Ag2Mg3I8 (C2/m) by r2SCAN+rVV10 => E_form -0.90 eV per atom
LiBa2ReN4 (P2_1/m, no. 11) by DFT-r2SCAN => E_form -1.00 eV per atom
ordered Hg0.75Cd0.25Se (R3m, no. 160) by DFT (LDA) (remark: doubtful: it includes the strain energy of another functional's geometry) => E_form -0.26 eV per atom
ordered Zr0.5Ti0.5Ge0.5Si1.5 (C2, no. 5) by DFT-PBEsol => E_form -0.61 eV per atom
Ag2HgSnTeSe3 (Cm, no. 8) by r2SCAN+rVV10 => E_form -0.23 eV per atom
ZnRh2O4 (Fd-3m) by DFT-r2SCAN => E_form -1.15 eV per atom
WNi2Si2 (I4/mmm, no. 139) by SevenNet-l3i5 (machine-learned potential) => E_form -0.16 eV per atom
Zn2Ni2O5 (Cmm2) by r2SCAN+U => E_form -1.27 eV per atom
CaZrCo2 (P4/mmm) by vdW-DF-cx (remark: doubtful: it includes the strain energy of another functional's geometry) => E_form -0.04 eV per atom
Rb2CeYS4 (P2/m, no. 10) by r2SCAN+rVV10 => E_form -2.15 eV per atom
ScTiN (P3m1, no. 156) by PET-OMAD-S (machine-learned potential) => E_form -1.41 eV per atom
VFe6Al5 (C2/m, no. 12) by DFT-r2SCAN => E_form -0.18 eV per atom